{"formula": "trigonal PbSi₂CGe₂", "sg": "P3m1", "xc": "DFT (PBE)", "remark": "doubtful: the cells may differ in a second way, such as a distortion that only some of them made, so their differences needn't come from the stated change", "unit-cell volume (6 atoms) [Å³]": 115.6}
{"formula": "CuRh2O4", "sg": "Fd-3m", "xc": "r²SCAN+U", "unit-cell volume (Z = 8) [Å³]": 621.0, "volume per atom [Å³]": 11.09}
{"formula": "triclinic Tl₂ZnB₂O₅", "sg": "P1", "xc": "r2SCAN meta-GGA", "unit-cell volume [Å³]": 161.5, "number of atoms in the cell": 10}
{"formula": "tetragonal NbTcO₄ (niobium technetium oxide)", "sg": "I4₁md", "xc": "r2SCAN meta-GGA", "unit-cell volume [Å³]": 271.2, "number of atoms in the cell": 24}
{"formula": "cubic WTe₂ (tungsten telluride)", "sg": "Pa3̄", "xc": "rVV10", "unit-cell volume [Å³]": 310.3, "number of atoms in the cell": 12, "volume per atom [Å³]": 25.86}
{"formula": "hexagonal SiPb", "sg": "P6₃/mmc", "xc": "DFT (PBE)", "unit-cell volume (Z = 2) [Å³]": 102.4}
{"formula": "monoclinic AuTaO₄ (gold tantalum oxide)", "sg": "P2/c", "xc": "r2SCAN meta-GGA", "unit-cell volume [Å³]": 150.7, "number of atoms in the cell": 12}
{"formula": "SrNiIrAs2", "sg": "I-4m2", "xc": "r2SCAN meta-GGA", "unit-cell volume [Å³]": 194.0, "number of atoms in the cell": 10}
{"formula": "TiGe2", "sg": "P6222", "xc": "vdW-DF3-opt1", "unit-cell volume [Å³]": 140.6, "number of atoms in the cell": 9}
{"formula": "Pb2TiTaO6", "sg": "P4/mmm", "xc": "rev-vdW-DF2", "unit-cell volume (Z = 1) [Å³]": 129.3}
{"formula": "Sc2TaNbO8", "sg": "Cm", "xc": "MACE-MPA-0 (machine-learned potential)", "unit-cell volume (24 atoms) [Å³]": 315.0}
{"formula": "hexagonal HfTa₂Nb₃N₆ (hafnium tantalum niobium nitride)", "sg": "P6̄m2", "xc": "HSE06 hybrid DFT", "unit-cell volume [Å³]": 127.5, "number of atoms in the cell": 12}
{"formula": "tetragonal Zn-Al-Sn-Bi compound ZnAl₂SnBi₄", "sg": "I4̄2m", "xc": "r2SCAN meta-GGA", "unit-cell volume [Å³]": 536.0, "number of formula units Z": 2}
{"formula": "HfCu3Se4", "sg": "P-43m", "xc": "HSE06 hybrid DFT", "unit-cell volume (Z = 1) [Å³]": 193.6}
{"formula": "tetragonal BaSrNi₂Si₂ (barium strontium nickel silicide)", "sg": "P4mm", "xc": "r2SCAN meta-GGA", "unit-cell volume [Å³]": 152.5, "number of formula units Z": 1}
{"formula": "3R-NbS₂", "xc": "r²SCAN+D3(BJ)-ATM", "unit-cell volume (hexagonal axes, 9 atoms) [Å³]": 177.0, "volume per atom [Å³]": 19.67}
{"formula": "monoclinic ZrGa₂F₈ (zirconium gallium fluoride)", "sg": "C2/m", "xc": "PET-MAD-S 1.6 (machine-learned potential)", "unit-cell volume (22 atoms) [Å³]": 308.6}
{"formula": "tetragonal Rh-Co-Ga compound Rh₄CoGa₅", "sg": "P4/mmm", "xc": "DFT (PBEsol)", "unit-cell volume (Z = 1) [Å³]": 130.4}
{"formula": "monoclinic ZrW₃N₄ (zirconium tungsten nitride)", "sg": "C2/m", "xc": "PET-OMat-S (machine-learned potential)", "unit-cell volume (16 atoms) [Å³]": 173.7}
{"formula": "ThRhP", "sg": "P63/mmc", "xc": "DFT (PBEsol)", "unit-cell volume [Å³]": 114.8, "number of atoms in the cell": 6}
{"formula": "monoclinic LiScBiNbO₆", "sg": "Pm", "xc": "DFT (PBEsol)", "unit-cell volume (Z = 1) [Å³]": 133.0}
{"formula": "Li3AgV2F12", "sg": "P1", "xc": "PBE+U", "unit-cell volume (Z = 1) [Å³]": 225.2}
{"formula": "triclinic Ce₆Si₄S₁₇", "sg": "P1̄", "xc": "RPBE", "unit-cell volume (54 atoms) [Å³]": 1358}
{"formula": "cubic ScCo₃B (scandium cobalt boride)", "sg": "Pm3̄m", "xc": "r2SCAN meta-GGA", "unit-cell volume [Å³]": 56.05, "number of atoms in the cell": 5, "volume per atom [Å³]": 11.21}